Computed values

Crystal	Symmetry	Method	Result
Ba4Pd3Zn	Pmm2	DFT (r2SCAN)	calculated E_gap 0.00 eV
monoclinic TlCuAsO4	C2/c	r2SCAN+U	ΔE_hull 0.0 meV per atom; ρ 6.00 g/cm^3; ΔEf with SOC -1.205 eV atom⁻¹